Calculated properties

crystal & space group & method & remark & result \\
\hline
TaMnNiRh & I-4m2 & hybrid DFT (HSE06) & doubtful: it relaxed to a cell whose proportions differ from the given one's by over 8% & cell volume 113.6 Å³; number of formula units Z 2 \\
BeZn3S4 & P-43m & DFT-LDA & - & cell volume 138.0 Å³; number of formula units Z 1 \\
paraelectric ISSb & - & r²SCAN+D4 & - & cell volume 367.1 Å³; number of atoms in the cell 12; volume per atom 30.59 Å³ \\
orthorhombic Al$_{3}$Ru$_{4}$Si & Pmmm, no. 47 & LAK & - & cell volume (Z = 1) 106.8 Å³ \\
Sc2ZrCo & Imm2 & DFT (r2SCAN) & - & cell volume 158.6 Å³; number of atoms in the cell 8 \\
orthorhombic Hf$_{5}$Ru$_{6}$Zn & Immm, no. 71 & DFT (r2SCAN) & - & cell volume 390.0 Å³; number of formula units Z 2; volume per atom 16.25 Å³ \\
Tl2PbPaCl8 & Pmmm & r²SCAN+rVV10 & - & cell volume (12 atoms) 351.2 Å³ \\
Tl2Mn2AsS6 & C2/m & DFT (r2SCAN) & - & cell volume (22 atoms) 491.0 Å³ \\